GFN1-xTB (tight binding) gives copper a cell volume (4 atoms) of 55.92 Å³. r²SCAN gives PoAlGaS4 [I-4] a cell volume of 347.6 Å³ and a number of atoms in the cell of 14. PET-MAD-S 1.6 (machine-learned potential) predicts that Mg2CdSn2Te5 [R3m] has a cell volume (hexagonal axes, 30 atoms) of 1140 Å³. r2SCAN+U predicts that Sr2FeAlO6 [P4/mmm] has a cell volume of 110.7 Å³ and a number of atoms in the cell of 10. PET-OMat-S (machine-learned potential) predicts that rutile magnesium difluoride [P42/mnm] has a cell volume of 68.15 Å³ and a number of formula units Z of 2. HISS gives MgScZnNi [F-43m] a cell volume (Z = 4) of 259.3 Å³ and a volume per atom of 16.21 Å³. PET-OMAD-S (machine-learned potential) predicts that Ga2NP [R3m] has a cell volume (hexagonal axes) of 185.8 Å³ and a number of formula units Z of 3. PET-OMat-S (machine-learned potential) gives Ta2W3 [Fmmm] a cell volume (Z = 4) of 338.2 Å³ and a volume per atom of 16.91 Å³. GGA-PBEsol predicts that AgCu2Al2 [P4/mbm] has a cell volume (10 atoms) of 139.8 Å³. PET-OMAD-S (machine-learned potential) gives Sc2SiGe [Pm] a cell volume of 72.31 Å³ and a number of formula units Z of 1. r²SCAN gives Sm2ReO5 [P4/n] a cell volume (Z = 4) of 429.1 Å³. r²SCAN gives europium(II) fluoride bromide [Pnma] a cell volume (Z = 4) of 272.5 Å³. GGA-PBEsol gives Zn6As2PBr3 [P1] a cell volume of 262.3 Å³, a number of atoms in the cell of 12 and a volume per atom of 21.86 Å³. PET-OMAD-S (machine-learned potential) gives CsCdBiBr6 [P312] a cell volume (Z = 1) of 364.3 Å³. GGA-PBEsol predicts that IrPTe [P213] has a cell volume (12 atoms) of 218.8 Å³. PET-OMat-S (machine-learned potential) predicts that TiSn4C5 [P3m1] has a cell volume (10 atoms) of 157.8 Å³. HSE predicts that Nb4CuGa [I422] has a cell volume of 197.4 Å³ and a number of atoms in the cell of 12. HSE gives HfGe [Fm-3m] a cell volume of 157.8 Å³ and a number of atoms in the cell of 8. optB86b-vdW predicts that T′-neodymium copper oxide [I4/mmm] has a cell volume of 191.0 Å³ and a number of atoms in the cell of 14. r²SCAN gives Co4ZnGa3 [P4/mmm] a cell volume of 91.70 Å³, a number of atoms in the cell of 8 and a volume per atom of 11.46 Å³. vdW-DF3-opt2 gives Tl2TeI6 [P21/c] a cell volume of 714.1 Å³ and a number of atoms in the cell of 18. DFT-LDA gives ZrCu2Zn [Fm-3m] a cell volume (16 atoms) of 221.8 Å³ and a volume per atom of 13.86 Å³. r2SCAN+D3(BJ) gives C10H10Cl2ZnN6O2 [P-1] a cell volume (31 atoms) of 312.0 Å³. r2SCAN+rVV10 predicts that NaIr3GaAl2 [P4/nmm] has a cell volume of 224.3 Å³ and a number of formula units Z of 2.